Computed values

orthorhombic Sr2BaNa3Sb2As [Amm2] | r2SCAN+rVV10 | me* along a: 0.20 mₑ | me*[001]: 0.69 mₑ | electron effective mass me* along the b direction: 0.87 mₑ
tetragonal SnCuTl2S4 [I-4] | r2SCAN+rVV10 | mn* parallel to the (001) plane: 3.2 mₑ | me*[001]: 5.0 mₑ